First-principles data

Formula	Space group	Functional	Result
dimorphite (As4S3)	Pnma	r2SCAN+D4	unit cell volume (28 atoms) 753.5 Å³; volume per atom 26.91 Å³
BaLuO6Br	P312	DFT-LDA	unit cell volume 135.0 Å³; number of formula units Z 1; volume per atom 15.01 Å³
AuGeP2	I-42d	r2SCAN meta-GGA	unit cell volume (16 atoms) 331.7 Å³
ordered Hf0.5Zr0.5O2	I4_1/a	SevenNet-0 (machine-learned potential)	unit cell volume (24 atoms) 276.6 Å³; volume per atom 11.52 Å³